Task: estimate the HSE06 result for the Va_Mg[0] defect in CsMgAgS₂ in Cmme (calculated in a cell of 30 atoms).
Answer: calculated largest Eg near the Fermi energy 2.909 eV, calculated HOMO-LUMO gap 0.000 eV and largest on-site spin moment 0.373 Bohr magnetons

Q: What does r2SCAN0 give for AlBiO₄ in Cmmm?
A: The calculated bandgap is 2.44 eV.

Task: estimate the r2SCAN+rVV10 result for Ca8As5S in I-4.
Answer: maximum ρλ over the transport axes 47.8 ×10⁻¹⁶ Ω m²

Q: What does r2SCAN give for Zr3Rh4Si4 in Immm?
A: The reflectivity for light of wavelength 450 nm is 50 %, the reflectivity for light of wavelength 550 nm is 52 %, the reflectivity for light of wavelength 633 nm is 52 % and the reflectivity for light of wavelength 650 nm is 52 %.

Q: What does PBEsol+DMFT give for VPdN₂ in I4̄2d?
A: The largest long-lived d-shell local moment in the paramagnetic state is 0.161 Bohr magnetons, the largest instantaneous d-electron local moment is 1.557 Bohr magnetons and the quasiparticle mass enhancement factor m*/mb is 1.229.

Q: What does PET-MAD-S 1.6 (machine-learned potential) give for Mo4IrRhCu2 in P4/mmm (-1.5% biaxial strain in the (001) plane)?
A: The strain energy Es is 7.040 meV per atom and the direction-averaged in-plane stress σip (positive for tension) is -5.669 GPa.

Task: estimate the r2SCAN result for Sr₂Pt₂In₃ in C2/m.
Answer: hyperbolic spectral bandwidth Δ(ħω) 0.00 eV and average interband ε₂ between 800 and 2500 nm 32

Task: estimate the PET-OMAD-S (machine-learned potential) result for PbCd3S4 in Cm.
Answer: formation energy -0.54 eV/atom

Q: What does HSE06 with spin–orbit coupling give for electrons in Ca3MgSe4 in P4/mmm?
A: The peak thermoelectric power factor per relaxation time at 300 K for a thermopower magnitude of 100 μV/K or more is 5.0 ×10¹⁰ W/(m K² s), the peak thermoelectric power factor per relaxation time at 600 K for a thermopower magnitude of 100 μV/K or more is 19 ×10¹⁰ W/(m K² s) and the peak thermoelectric power factor per relaxation time at 900 K for a thermopower magnitude of 100 μV/K or more is 44 ×10¹⁰ W/(m K² s).

Q: What does HSE06 give for MgGaSnS₄ in Imma?
A: The calculated Eg^SOC is 0.00 eV.

Q: What does r2SCAN+rVV10 give for TaSeS in P3m1?
A: The electronic DOS at the Fermi energy is 0.52 per eV per atom.

Q: What does r2SCAN give for Cs₃NiF₇ in P4/mbm (remark: The zero-point shift is larger than 1.5 eV, far beyond any that we have tested, so it's doubtful; By 300 K the gap moves by over half of itself, which is too much for a theory of second order)?
A: The rms displacement of F along one axis at 0 K is 7.4 pm, the rms displacement of F along one axis at 300 K is 16.8 pm, the rms displacement of Ni along one axis at 0 K is 4.3 pm, the rms displacement of Ni along one axis at 300 K is 11.7 pm, the rms displacement of Cs along one axis at 0 K is 4.9 pm and the rms displacement of Cs along one axis at 300 K is 15.6 pm.

Q: What does r2SCAN give for TaNbCo6 in Pmm2?
A: The V/N is 12.4 Å³/atom.

Task: estimate the r2SCAN+rVV10 result for the orthorhombic CaZrO₃ (010)/hexagonal WC (101̄0) interface (remark: an idealized interface; this method failed its lab check).
Answer: inverse interfacial capacitance density at fixed ionic positions 0.2 m²/F and ΔEOT in the optical (ion-clamped) limit 0.1 Å

Q: What does r2SCAN with spin–orbit coupling give for Cs₂KGdI₆ in Fm3̄m?
A: The spin part of the magnetisation is 0.16 T.

Q: What does r2SCAN+rVV10 give for BiInO₂ in Pnma?
A: The shear modulus G is 42 GPa and the modulus of elasticity is 113 GPa.